First-principles data

Crystal	Symmetry	System	Method	Phonon frequency below which 50% of the heat is carried for a grain size of 100 nm [cm^-1]	Phonon frequency below which 90% of the heat is carried for a grain size of 100 nm [cm^-1]
LiMn(CO3)2	#2	at a temperature of 300 K	r2SCAN+U	115	262